First-principles data

tetragonal SrTi2Bi2O in P4/mmm, No. 123, (001) facet by DFT (r2SCAN) => r2SCAN molecular adsorption energy of NH3 -0.73 eV